Q: What does PBEsol give for Al1 P1 Ru2 (P4/mmm)?
A: The volume of the conventional unit cell is 50.45 Å³, the number of formula units Z is 1 and the volume per atom is 12.61 Å³.

Task: estimate the PBE result for Co2 Nb1 Ni1 (P4/mmm).
Answer: volume of the conventional unit cell (Z = 1) 50.53 Å³

Q: What does PBEsol give for Al6 Cu1 Ni5 (Immm)?
A: The volume of the conventional unit cell (Z = 2) is 332.7 Å³.

Task: estimate the PET-OMat-S (machine-learned potential) result for Ag1 Pb1 Y1 (P$\bar{6}$2m).
Answer: volume of the conventional unit cell 225.4 Å³ and number of atoms in the cell 9

Task: estimate the PBEsol result for Zn4CdS4Se (I-4).
Answer: volume of the conventional unit cell 416.2 Å³ and number of formula units Z 2

Task: estimate the r2SCAN result for Ga7 Pd12 Sr2 (P$\bar{6}$).
Answer: volume of the conventional unit cell (21 atoms) 356.8 Å³

Q: What does PBEsol give for Cu1 La1 S3 (R$\bar{3}$c)?
A: The volume of the conventional unit cell (hexagonal axes) is 563.0 Å³ and the number of formula units Z is 6.

Task: estimate the r2SCAN result for In1 N3 O9 (Cc).
Answer: volume of the conventional unit cell 783.6 Å³ and number of atoms in the cell 52